With r2SCAN+rVV10, harmonic, at constant volume, we obtain for Nd3Te4 (I-43d) a harmonic heat capacity at 298 K by r2SCAN of 171.5 J/(mol K).

Calculations on Ca2Si (Fm-3m) with r2SCAN, harmonic, at constant volume yield a harmonic heat capacity at 298 K by r2SCAN of 70.2 J/(mol K).